First-principles data

When La2Te4O11 [#15] is calculated with r2SCAN meta-GGA, the cv at 298 K is 0.352 J g⁻¹ K⁻¹.

We ran r2SCAN meta-GGA on a neutral vanadium-site vacancy (site 1 of 7) in V15W [#65] (W-rich environment, 32 atoms per supercell) and found that its formation enthalpy is 2.97 eV.

We ran r2SCAN meta-GGA on a dilute S solute in ScMnGe [P-62m] (remark: it replaces Ge; with a chemical potential of -1.44 eV for the replaced atom) and found that its dissolution energy from the elemental solute is -2.24 eV.

We ran r²SCAN+SOC on MnTeF [#156] (remark: not the ground state) and found that its density of states within about 0.2 eV of the Fermi energy is 0.253 states/eV per atom, its maximum spin magnetic moment on a single atom is 4.369 μB and its max. abs. orbital moment on a single atom is 0.010 μB.

When Bi2CoTe5 [#139] is calculated with r²SCAN+rVV10, the formation energy is 0.01 eV/atom.

We ran r2SCAN meta-GGA on BiInO4 [#65] and found that its distance between the nearest bismuth and oxygen atoms is 2.06 angstrom and its distance between the nearest indium and oxygen atoms is 2.14 angstrom.

When RbLuTe2 [#194] is calculated with DFT (PBEsol), the harmonic mean of the directional hole effective masses is 0.342 mₑ, the arithmetic mean of the Voigt and Reuss shear moduli is 18.38 GPa, the VRH-averaged elastic modulus E is 45.93 GPa, the second-order elastic constant C11 is 53.64 GPa and the second-order elastic constant C12 is 19.28 GPa.

We ran DFT (PBEsol) on a (010)-oriented ordered GaP0.4Sb0.6 surface [#44] (10.3 Å thin film) and found that its surface ionisation energy is 4.70 eV.